Calculated properties

compound, symmetry, theory, result
SnB2VO6, R-3, PBEsol, unit cell volume (hexagonal axes) 321.5 Å³; number of atoms in the cell 30
GdFeO3-type YVO₃, -, r2SCAN+rVV10, unit cell volume 222.6 Å³; number of formula units Z 4; volume per atom 11.13 Å³
Ba2In3Bi2, C2/m, r2SCAN+rVV10, unit cell volume (14 atoms) 490.0 Å³
Mn₂Co₂GeSi, "Pmc2₁, #26", r2SCAN, unit cell volume (12 atoms) 149.9 Å³; volume per atom 12.49 Å³